Simulation summary

With PBEsol, we obtain for tetragonal CaAl2Te4 (I422) a formation energy from the elements of -0.74 eV/atom. With r2SCAN, we obtain for rhombohedral NaAgF6 (R-3) (+2% strain along [1-100], no Poisson relaxation) a softest optical mode frequency at q = 0 (negative if unstable) of 88.39 cm⁻¹, a mean clamped-ion dielectric constant of 2.662 and a direction-averaged n(0) of 1.631. Calculations on orthorhombic PbLa2O4 (Cmcm) with SevenNet-l3i5 (machine-learned potential) yield a softest optical mode frequency at q = 0 (negative if unstable) of -66.12 cm⁻¹. Calculations on rhombohedral NaNbO3 (R3c) with r2SCAN yield an in-plane electron effective mass m*ab of 1.4 mₑ and a c-axis electron effective mass of 1.0 mₑ. With r2SCAN+U, we obtain for trigonal PbMn2O6 (P-31m) a proportion of the positive part of the thermal expansion coefficient α at 300 K cancelled by phonons with Grüneisen parameter γ < 0, from r2SCAN with a Hubbard U correction of 1 %, a fully quasiharmonic direction-averaged coefficient of linear thermal expansion at 300 K (r²SCAN+U) of 6.3 10⁻⁶/K and a strength of the thermoelastic relaxation at 300 K from r2SCAN with a Hubbard U correction of 6.39 parts per thousand. With r2SCAN+rVV10, we obtain for amorphous Al55Hf45 oxynitride with 42% N (remark: a learned potential made the glass; this method failed its lab check; its conductivities tend to be low) a thermal conductivity (Allen-Feldman, 300 K) of 0.830 W/(m·K) and a thermal diffusivity at 300 K of 0.343 mm²/s. With r2SCAN+D3(BJ), we obtain for CH6N4O4 (P21/c) (at 6 GPa) (remark: doubtful) a hole eff. mass (directional harmonic avg.) of 2.096 mₑ. Calculations on rhombohedral KNaLiAs (R3m) with r2SCAN yield a formation energy from the elements of -0.58 eV/atom. With r2SCAN, we obtain for tetragonal Ca3LaMg4 (P4/mmm) a free-carrier plasma frequency of 3.69 eV, an rms Fermi velocity ⟨v_F²⟩^(1/2) of 4.59 ×10⁵ m/s, a bulk resistivity × electron mean free path of 18.0 ×10⁻¹⁶ Ω m², a lowest free-carrier plasma energy of 3.00 eV, a maximum plasma frequency of 3.99 eV and a product of resistivity and electron mean free path along the most favourable axis of 16.1 ×10⁻¹⁶ Ω m². With r2SCAN, we obtain for RhCu3 (Pmm2) a dimensionless electron–phonon coupling λel-ph of 0.283 and an average distance an electron travels between collisions at 300 K of 9.357 nm. Calculations on Cs2BaCdBi2 (Pmc21) with HSE06 yield a calculated lowest direct bandgap of 0.41 eV. With r2SCAN, we obtain for orthorhombic Sc3Pt (Cmcm) a formation energy from the elements of -0.73 eV/atom. Calculations on interstitial O in Hf2Ge (I4/mcm) with r2SCAN yield an O binding energy (one added atom) of 4.35 eV, a relaxation volume of one O interstitial of 8.2 Å³ and a difference in total cell magnetic moment (with minus without one interstitial O atom) of 0.00 μB. With r2SCAN, we obtain for monoclinic Sc2Pd2Au (C2/c) a width of the hyperbolic frequency range of 0.00 eV and a ⟨ε2^inter⟩ (800–2500 nm) of 35. With r2SCAN, we obtain for V6SnSi (Pm-3) a nearest-neighbour V–V distance of 2.24 Å, a V–Si nearest-neighbor distance of 2.65 Å and a V–Sn nearest-neighbor distance of 2.73 Å. Calculations on D03 TaW3 with r2SCAN yield a cell volume per atom of 16.3 Å³ per atom.